r²SCAN+U run on cubic CaNi7O12 [#204] finished: E_above_hull = 72 meV per atom, D(E_F) = 0.15 per eV per atom, unrenormalised electronic heat capacity coefficient = 7.0 mJ/(mol K²), crystal density = 5.81 g/cm³
r2SCAN run on YRhSi2 [R-3m] finished: E_above_hull = 70 meV per atom, E_coh = 5.67 eV/atom, D(E_F) = 0.30 per eV per atom, unrenormalised electronic heat capacity coefficient = 2.88 mJ/(mol K²), crystal density = 5.87 g/cm³
r2SCAN run on Nb6InBi [Pm-3] finished: E_above_hull = 22 meV per atom, E_coh = 5.45 eV/atom, D(E_F) = 1.42 per eV per atom, unrenormalised electronic heat capacity coefficient = 26.80 mJ/(mol K²), crystal density = 9.64 g/cm³, formation energy per atom including spin-orbit coupling = -0.028 eV/atom
r2SCAN run on K2ThTeO6 [Fm-3m] finished: lattice vibrational entropy at 50 K = 17 J/(mol K), lattice vibrational entropy at 100 K = 67 J/(mol K), lattice vibrational entropy at 200 K = 163 J/(mol K), lattice vibrational entropy at 298 K = 238 J/(mol K), lattice vibrational entropy at 600 K = 393 J/(mol K), lattice vibrational entropy at 1000 K = 515 J/(mol K)
r²SCAN+rVV10 run on HgCd7Te8 [F-43m] finished: average atomic volume at room temperature = 34.78 Å³/atom, crystal density (300 K) = 5.99 g/cm³, static bulk modulus B_0 = 43 GPa, incompressibility at 0 K = 42 GPa, incompressibility at room temperature = 42 GPa, Cp at room temperature = 390 J/(mol K)
r2SCAN run on tetragonal AuGe2IrLa [#129] finished: E_above_hull = 0.0 meV per atom, E_coh = 5.25 eV/atom, D(E_F) = 0.49 per eV per atom, unrenormalised electronic heat capacity coefficient = 5.70 mJ/(mol K²), crystal density = 11.24 g/cm³, formation energy per atom including spin-orbit coupling = -0.800 eV/atom
r²SCAN+rVV10 run on Li2Cu2TiTe4 [C2/m] finished: E_above_hull = 85 meV per atom, E_coh = 3.57 eV/atom, D(E_F) = 0.16 per eV per atom, unrenormalised electronic heat capacity coefficient = 3.33 mJ/(mol K²), crystal density = 5.78 g/cm³, formation energy per atom including spin-orbit coupling = -0.626 eV/atom
r²SCAN+rVV10 run on GaSe2 [P-1] finished: lattice vibrational entropy at 50 K = 19.2 J/(mol K), lattice vibrational entropy at 100 K = 46.2 J/(mol K), lattice vibrational entropy at 200 K = 87.3 J/(mol K), lattice vibrational entropy at 298 K = 114.6 J/(mol K), lattice vibrational entropy at 600 K = 165.3 J/(mol K), lattice vibrational entropy at 1000 K = 203.1 J/(mol K)
r2SCAN run on tetragonal GeSc5Te4 [#87] finished: heat capacity at 50 K and constant volume = 88 J/(mol K), heat capacity at 100 K and constant volume = 174 J/(mol K), heat capacity at 200 K and constant volume = 226 J/(mol K), heat capacity at 298 K and constant volume = 238 J/(mol K), heat capacity at 600 K and constant volume = 247 J/(mol K), heat capacity at 1000 K and constant volume = 248 J/(mol K)
r²SCAN+U run on FeCrF6 [R-3] finished: lattice vibrational entropy at 50 K = 8.0 J/(mol K), lattice vibrational entropy at 100 K = 37.6 J/(mol K), lattice vibrational entropy at 200 K = 107.2 J/(mol K), lattice vibrational entropy at 298 K = 166.4 J/(mol K), lattice vibrational entropy at 600 K = 289.6 J/(mol K), lattice vibrational entropy at 1000 K = 388.0 J/(mol K)
r2SCAN run on orthorhombic Co4Si4Y3 [#71] finished: E_above_hull = 72 meV per atom, E_coh = 5.20 eV/atom, D(E_F) = 0.51 per eV per atom, unrenormalised electronic heat capacity coefficient = 13.3 mJ/(mol K²), crystal density = 5.70 g/cm³
r2SCAN run on double perovskite IrMgO6Sm2 finished: heat capacity at 50 K and constant volume = 33 J/(mol K), heat capacity at 100 K and constant volume = 81 J/(mol K), heat capacity at 200 K and constant volume = 157 J/(mol K), heat capacity at 298 K and constant volume = 196 J/(mol K), heat capacity at 600 K and constant volume = 233 J/(mol K), heat capacity at 1000 K and constant volume = 243 J/(mol K)
r²SCAN+U run on rhombohedral Fe3O24P6V [#146] finished: E_above_hull = 130 meV per atom, D(E_F) = 0.27 per eV per atom, unrenormalised electronic heat capacity coefficient = 22.1 mJ/(mol K²), crystal density = 2.95 g/cm³
r2SCAN run on orthorhombic CaO5Te2 [#60] finished: lattice vibrational entropy at 50 K = 24.8 J/(mol K), lattice vibrational entropy at 100 K = 67.2 J/(mol K), lattice vibrational entropy at 200 K = 141.6 J/(mol K), lattice vibrational entropy at 298 K = 200.0 J/(mol K), lattice vibrational entropy at 600 K = 321.6 J/(mol K), lattice vibrational entropy at 1000 K = 419.2 J/(mol K)
r2SCAN run on cubic Ru7Sb6Yb4 [#229] finished: E_above_hull = 28 meV per atom, E_coh = 4.53 eV/atom, D(E_F) = 0.88 per eV per atom, unrenormalised electronic heat capacity coefficient = 35.2 mJ/(mol K²), crystal density = 10.87 g/cm³, formation energy per atom including spin-orbit coupling = -0.579 eV/atom
PET-OMAD-S (machine-learned potential) run on cubic SnSr2 [#225] finished: lowest optical phonon frequency at Γ (imaginary shown as negative) = 104.8 cm^-1, average linear CTE at room temperature = 2.418 ppm/°C, macroscopic Grüneisen parameter at room temperature = 0.176, constant-pressure heat capacity (Cp) at room temperature = 73.71 J/(mol K), third-law entropy at 298.15 K = 146.43 J/(mol K)
r2SCAN run on orthorhombic Al2GaMgSr [#44] finished: E_above_hull = 0.0 meV per atom, E_coh = 3.04 eV/atom, D(E_F) = 0.24 per eV per atom, unrenormalised electronic heat capacity coefficient = 2.90 mJ/(mol K²), crystal density = 3.43 g/cm³
r2SCAN run on orthorhombic Dy2O4Sr [#62] finished: heat capacity at 50 K and constant volume = 30.1 J/(mol K), heat capacity at 100 K and constant volume = 72.1 J/(mol K), heat capacity at 200 K and constant volume = 123.9 J/(mol K), heat capacity at 298 K and constant volume = 147.0 J/(mol K), heat capacity at 600 K and constant volume = 166.6 J/(mol K), heat capacity at 1000 K and constant volume = 171.5 J/(mol K)
r2SCAN run on Rh2VGa [P4/mmm] finished: E_above_hull = 27 meV per atom, E_coh = 5.19 eV/atom, D(E_F) = 0.44 per eV per atom, unrenormalised electronic heat capacity coefficient = 4.16 mJ/(mol K²), crystal density = 10 g/cm³
r2SCAN run on inverse Heusler CoFe2Si [#216] finished: E_above_hull = 13 meV per atom, E_coh = 5.00 eV/atom, D(E_F) = 0.56 per eV per atom, unrenormalised electronic heat capacity coefficient = 5.24 mJ/(mol K²), crystal density = 7.65 g/cm³
r2SCAN run on orthorhombic InLa3Mg [#63] finished: E_above_hull = 28 meV per atom, E_coh = 3.50 eV/atom, D(E_F) = 0.72 per eV per atom, unrenormalised electronic heat capacity coefficient = 8.50 mJ/(mol K²), crystal density = 5.63 g/cm³
r²SCAN+U run on monoclinic FeO11P3 [#15] finished: lattice vibrational entropy at 50 K = 20 J/(mol K), lattice vibrational entropy at 100 K = 58 J/(mol K), lattice vibrational entropy at 200 K = 148 J/(mol K), lattice vibrational entropy at 298 K = 231 J/(mol K), lattice vibrational entropy at 600 K = 426 J/(mol K), lattice vibrational entropy at 1000 K = 597 J/(mol K)
r2SCAN run on SmAgPb [P63mc] (remark: 4f levels left out) finished: E_above_hull = 0.0 meV per atom, D(E_F) = 0.13 per eV per atom, unrenormalised electronic heat capacity coefficient = 0.90 mJ/(mol K²), crystal density = 10.07 g/cm³, formation energy per atom including spin-orbit coupling = -0.568 eV/atom
PBEsol+DMFT run on rhombohedral Al2Ti3 [#166] finished: linear specific heat coefficient γ = 17.365 mJ/(mol K²)